SevenNet-0 (machine-learned potential) predicts that NaLiBi2F12 (sodium lithium bismuth fluoride) (R-3m) has a unit cell volume (hexagonal axes, 48 atoms) of 896.4 Å³ and a volume per atom of 18.68 Å³.
LDA predicts that S3Sb2 (Pnma) has a unit cell volume of 459.2 Å³ and a number of formula units Z of 4.
PBE gives LaPdIn (P-62m) a unit cell volume (Z = 3) of 221.1 Å³.
PET-OMat-S (machine-learned potential) predicts that MoFeIrGe (molybdenum iron iridium germanide) (R3m) has a unit cell volume (hexagonal axes) of 168.5 Å³ and a number of formula units Z of 3.
r2SCAN predicts that intermetallic Mg2Pt (P4/mmm) has a unit cell volume (3 atoms) of 60.18 Å³.
r2SCAN+rVV10 predicts that A15 V3Sn (Pm-3n) has a unit cell volume of 125.4 Å³, a number of formula units Z of 2 and a volume per atom of 15.68 Å³.
PBEsol gives Sc2AlN3 (scandium aluminum nitride) (I4/mmm) a unit cell volume of 124.6 Å³ and a number of formula units Z of 2.
r2SCAN+rVV10 predicts that As2Ga3Sb (C2) has a unit cell volume (48 atoms) of 1168 Å³ and a volume per atom of 24.34 Å³.
PET-OMat-S (machine-learned potential) gives BaCu2P2 (barium copper phosphide) (I4/mmm) a unit cell volume (10 atoms) of 193.5 Å³ and a volume per atom of 19.35 Å³.
PBEsol predicts that Nb8In (I4/mmm) has a unit cell volume (18 atoms) of 323.0 Å³.
SevenNet-0 (machine-learned potential) gives GeHfMg2O6 (R3) a unit cell volume (hexagonal axes, Z = 3) of 327.3 Å³.
r2SCAN+D3(BJ) gives YInS3 (yttrium indium sulfide) (Cmc21) a unit cell volume (20 atoms) of 515.5 Å³.
r2SCAN gives CsBiO2 (cesium bismuth oxide) (P21/c) a unit cell volume (Z = 4) of 375.4 Å³.
r2SCAN gives AuCuSnBi (P3m1) a unit cell volume of 88.95 Å³, a number of atoms in the cell of 4 and a volume per atom of 22.24 Å³.
rev-vdW-DF2 predicts that FePS3 (C2/m) has a unit cell volume (20 atoms) of 371.6 Å³.
rev-vdW-DF2 predicts that Sc3In2GaN6 (P3m1) has a unit cell volume (12 atoms) of 172.6 Å³ and a volume per atom of 14.38 Å³.
r2SCAN predicts that Ca4VO5 (calcium vanadium oxide) (R-3m) has a unit cell volume (hexagonal axes, Z = 6) of 770.4 Å³ and a volume per atom of 12.84 Å³.
r2SCAN gives intermetallic NbNi4 (R-3m) a unit cell volume (hexagonal axes, Z = 3) of 182.8 Å³ and a volume per atom of 12.19 Å³.
PBEsol predicts that BaSrBi (Imm2) has a unit cell volume of 488.8 Å³ and a number of formula units Z of 4.
PBEsol gives As5GaIn5N (Cm) a unit cell volume (24 atoms) of 593.2 Å³.
PBEsol predicts that intermetallic Ba2PdCu (Amm2) has a unit cell volume of 236.9 Å³ and a number of atoms in the cell of 8.
r2SCAN+rVV10 predicts that half-Heusler LiPZn has a unit cell volume of 184.2 Å³ and a number of formula units Z of 4.
PBE predicts that Hg2Zn6S7Se (P3m1) has a unit cell volume of 354.0 Å³ and a number of atoms in the cell of 16.
r2SCAN gives C2Ge5Sn7 (Cm) a unit cell volume of 691.0 Å³ and a number of formula units Z of 2.
r2SCAN+rVV10 gives Cl2I4Rb2Zr (C2/m) a unit cell volume (Z = 2) of 662.5 Å³ and a volume per atom of 36.81 Å³.
LDA gives intermetallic Sc2ZnGa (Fm-3m) a unit cell volume of 277.5 Å³ and a number of formula units Z of 4.
r2SCAN+SOC predicts that BaIS (C2/m) has a unit cell volume (12 atoms) of 446.4 Å³ and a volume per atom of 37.20 Å³.
PBEsol predicts that ZrF4 (zirconium fluoride) (Fdd2) has a unit cell volume of 612.7 Å³ and a number of formula units Z of 8.
PET-OMat-S (machine-learned potential) gives BaIPZr (R3m) a unit cell volume (hexagonal axes) of 355.7 Å³ and a number of atoms in the cell of 12.
r2SCAN gives Ba2Ag4O3 (Immm) a unit cell volume of 2621 Å³ and a number of formula units Z of 16.
r2SCAN predicts that Lu6FeSb2 (P-62m) has a unit cell volume (9 atoms) of 225.5 Å³ and a volume per atom of 25.05 Å³.
PET-OMAD-S (machine-learned potential) gives C2SiTi (P3m1) a unit cell volume of 139.5 Å³ and a number of formula units Z of 3.